Calculated properties

L12 HfIr3
functional: DFT (r2SCAN)
Raman scattering efficiency S of the strongest mode: 0 ×10⁻⁹ per cm per sr
total Raman scattering efficiency: 0 ×10⁻⁹ per cm per sr